Simulation summary

* Ta2AlC MAX phase [P63/mmc]: revPBE+D3 energy of formation -0.6 eV per atom